First-principles data

MnB2GeO6 (space group R-3), no spin by PBEsol+U (remark: doubtful: it includes the strain energy of another functional's geometry) → total energy relative to the ferromagnetically initialized calculation 4349 meV per Mn atom